{"compound": "NiBe₅B", "space_group": "No. 123", "method": "r2SCAN", "volume of the conventional unit cell (7 atoms) [Å³]": 56.98, "volume per atom [Å³]": 8.140}